{"compound": "Hf3Sb (hafnium antimonide)", "space_group": "I-4, tetragonal", "system": "(1 0 0) facet, 11.1 Å thick", "method": "TM", "electronic density of states near the Fermi level (within about 0.2 eV) [states/eV per atom]": 0.735}
{"compound": "Zn-Ga-Al compound Zn3Ga2Al3", "space_group": "Immm, orthorhombic", "method": "r²SCAN", "product of resistivity and electron mean free path along the least favourable axis [×10⁻¹⁶ Ω m²]": 7.80}
{"compound": "Sr4Ga6O12S", "space_group": "I-43m, cubic", "method": "r²SCAN", "median optical transition energy E_med [eV]": 9.376}
{"compound": "Fm-3m Cu(100) on I-42m Cu2WS4(001)", "method": "r2SCAN+rVV10", "d_min (film–substrate) [Å]": 2.23, "potential step due to the interface dipole [eV]": -0.0280}
{"compound": "Rh-Au-Zn compound Rh4AuZn5", "space_group": "P4/mmm, tetragonal", "method": "r²SCAN", "absorption cross section per unit volume of a small sphere in water from 400 to 700 nm [μm²/μm³]": 19, "absorption cross section per unit volume of a small sphere in water from 700 to 1350 nm [μm²/μm³]": 6.2}
{"compound": "Ca3Th2PuN6", "space_group": "C2/m", "method": "r²SCAN", "m*_DOS (electrons) [m_0]": 8.5, "CB effective density of states at room temperature [cm^-3]": 6.2e+20, "ΔE to next CB (same spin) [eV]": 0.06, "hole effective mass m_h* [m_0]": 2.3, "hole DOS mass m_dh [m_0]": 2.9, "valence-band effective DOS at room temperature [cm^-3]": 1.3e+20}
{"compound": "SnVF4 (tin vanadium fluoride)", "space_group": "P21/c, monoclinic", "method": "r2SCAN+U+rVV10", "atomic volume [A^3/atom]": 14.4}
{"compound": "La-Sc-Mg compound La2ScMg6", "space_group": "P6/mmm, hexagonal", "method": "r²SCAN", "modulus of rigidity (G) [GPa]": 24.5, "Young's modulus [GPa]": 60.5, "Poisson's ratio": 0.24, "density ρ [g/cm3]": 3.23, "K [GPa]": 37.8, "universal anisotropic index": 0.35}